Mn7SiO12 in I41/acd by SCAN → total magnetic moment 29.0 μB/formula unit
rock-salt uranium(II) oxide by rVV10 → magnetic moment 2.1 μB per formula unit
Al23 Bi1 In8 P32 in P-42m by r2SCANh → net magnetic moment 0.00 μB per formula unit
Rb3AgCu2F9 in P-3m1 by r2SCAN meta-GGA → net moment m per formula unit 0.00 μ_B
Bi1 Y2 in P4/nmm by r2SCAN+rVV10 (remark: the magnetic order is undecided) → magnetic moment 0.32 μB/formula unit
Cd1 Lu1 V1 in Fmm2 by SCAN → net magnetic moment 0.00 μB/formula unit
Mn1 Pt7 Si2 in I4/mmm by r2SCAN meta-GGA (remark: not the ground state) → net moment m per formula unit 4.47 μ_B
LiRh2Zn in Fm-3m by r2SCAN meta-GGA (remark: the magnetic order is undecided) → net moment per formula unit 0.34 μB
Co1 Cu2 I4 in I-42m by HSE06 hybrid DFT → total magnetic moment 0.00 μB per formula unit
Cu1 O8 Se2 Sr1 in P-1 by r2SCAN meta-GGA → net moment m per formula unit 0.00 μ_B
LiVO(PO4) in P-1 by r2SCAN+U → net moment m per formula unit 0.00 μ_B
Mn2 S7 Y2 in Fd-3m by DFT-LDA (remark: another spin order may be lower) → magnetic moment 6.05 μB/formula unit